First-principles data

Crystal, Symmetry, System, Method, Calculated band gap E_g [eV]
(110)-oriented Fe₄TaHf₅ surface, "P4/mmm, no. 123", 6.6 Å film, PBEsol+DMFT, 0.00
ZnP, "Pbca, no. 61", -, DFT-r2SCAN, 1.07